Simulation summary

Y₅NiZn₄ (P4/mmm, no. 123) by r2SCAN meta-GGA → shear modulus G 35.7 GPa, modulus of elasticity in tension 91.3 GPa, Poisson's ratio ν 0.28, theoretical density 5.80 g/cm^3, bulk modulus 69.1 GPa, elastic anisotropy index Aᵁ 0.18
Pt₅Zn₂Al (Pbam, no. 55), (100) face, film thickness 10.8 Å by HSE06 hybrid DFT (remark: doubtful: it includes the strain energy of another functional's geometry) → E_surf 1.90 J m-2
In4SiO8 (C2/m), at 12 GPa by r2SCAN meta-GGA → electron effective mass m* 0.24 mₑ
ZrGe₂ (Cmcm, no. 63) by r2SCAN meta-GGA → average net Bader charge per Zr atom 1.47 e, average net Bader charge per Ge atom -0.74 e
TaMnIrAl (F4̄3m, no. 216) by GGA-PBEsol → lowest q = 0 optical phonon frequency ν_opt (minus sign if imaginary) 171.7 cm-1
Mg₂ZnSeS₂ (Cmc2₁, no. 36) by r²SCAN shifted to the HSE06 gap → threshold energy for direct absorption of 1 per micrometer 3.85 eV, theoretical absorption threshold measured from the band-gap energy 0.04 eV, threshold energy for direct absorption of 10 per micrometer 4.89 eV, α_dir(589 nm) 0.00 per μm, maximum theoretical PV efficiency for a 0.5-micrometer-thick absorber (direct absorption only) 0.2 %
CuCo₂F₉ (C2, no. 5) by r²SCAN+U → distance to the convex hull 23 meV atom⁻¹, theoretical density 3.62 g/cm^3
Cu₂HgSiSe₃S (Cm, no. 8) by HSE06 hybrid DFT → theoretical Eg (direct) 1.08 eV
K2NiF4-type Ca₂GeO₄, N_O center, 4c site (0, 0.5, 0) by HSE06 hybrid DFT → E(-1/0) - E_VBM 1.94 eV, E_CBM - E(-1/0) 3.15 eV
Tl₃Th₂PuTe₆ (C2/m, no. 12) by r²SCAN+rVV10 → thorium site moment 0.22 μ_B, plutonium site moment 5.40 μ_B
CaV₂O₆ (C2/c, no. 15), for T = 300 K by r2SCAN meta-GGA → 50% thermal conductivity accumulation frequency 102 cm-1, 90% thermal conductivity accumulation frequency 718 cm-1
Ca3InN3 (Cmcm), at 300 K by r2SCAN meta-GGA → 50% thermal conductivity accumulation frequency 57 cm-1, 90% thermal conductivity accumulation frequency 218 cm-1